Calculated properties

Formula	Space group	Method	Result
Ti5FePd14	P4/m	r²SCAN	conventional cell volume 293.2 Å³; number of formula units Z 1
Cr2Ni3AuPd2	Fmmm	PBEsol	unit cell volume 412.6 Å³; number of atoms in the cell 32; volume per atom 12.89 Å³